First-principles data

orthorhombic MnGeO4 in No. 65 by hybrid HSE06, quasi-harmonic to first order -> coefficient of linear thermal expansion αL at 300 K, averaged over directions (HSE06 hybrid functional) 5.2 ppm/K, HSE06 average coefficient of linear thermal expansion between 300 and 1000 K 6.8 ppm/K, mode-averaged Gruneisen parameter ⟨γ⟩ from HSE06 at T = 300 K 1.26, HSE06-calculated thermal pressure slope αV·KT at 300 K 3.81 MPa/K